Computed values

NbMg2N3 (P2_1/c) (temperature: 300, grain: 50) was studied in Boltzmann equation in the hybrid HSE06, where its average κ_L at 300 K (HSE06, BTE) equals 7.26 W m-1 K-1, its smallest eigenvalue of κ_lat (HSE06, phonon BTE, T = 300 K) equals 6.53 W m-1 K-1, its max/min LTC anisotropy at 300 K (DFT-HSE06 + BTE) equals 1.21, its mean relative phonon linewidth at 300 K (BTE, HSE06) equals 2.06 % and its average lattice thermal conductivity at 300 K for a grain size of 50 nm (HSE06) equals 3.9 W m-1 K-1.
MgNbRuNi (F-43m) was studied in rMS-RPBEl, where its formation energy per atom equals -0.16 eV per atom.
CuPd2Zr (I4/mmm) (under biaxial strain of -3% in the (110) plane) was studied in SevenNet-l3i5 (machine-learned potential), where its cell volume per atom equals 15.6 Å³ per atom.
ordered In0.2Al0.8Sb0.2P0.8 (Cm) was studied in r2SCAN, where its cell volume per atom equals 23.1 Å³ per atom.